Simulation summary

Calculations on ScYSe₃ in P2₁/m with r2SCAN50 yield a unit cell volume (Z = 2) of 266.9 Å³.
With optPBE-vdW, we obtain for BaSnF₆ in R-3m a unit cell volume (hexagonal axes, Z = 3) of 376.2 Å³ and a volume per atom of 15.67 Å³.
Calculations on TaVSe₅ in P-1 with PBEsol yield a volume of the conventional unit cell of 295.3 Å³ and a number of formula units Z of 2.
With rev-vdW-DF2, we obtain for TiSn₂S₂Se₄ in P3m1 a volume of the conventional unit cell (9 atoms) of 213.6 Å³ and a volume per atom of 23.74 Å³.
Calculations on In₄Al₃Sb₇ in R3m with PBEsol yield a cell volume (hexagonal axes) of 1357 Å³ and a number of formula units Z of 3.
Calculations on Al₄AuCu in I422 with r2SCAN yield a cell volume of 190.5 Å³, a number of atoms in the cell of 12 and a volume per atom of 15.87 Å³.
Calculations on Cd7S6Se in R3m with LDA yield a unit cell volume (hexagonal axes) of 1043 Å³, a number of formula units Z of 3 and a volume per atom of 24.83 Å³.
Calculations on Ba₃ZrSn₂O₉ in P4/mmm with SevenNet-0 (machine-learned potential) yield a cell volume (Z = 1) of 224.1 Å³.